orthorhombic CoGeNi$_2$PtSi (space group Imm2) by DFT (PBEsol) → volume of the conventional unit cell 293.5 Å³, number of formula units Z 4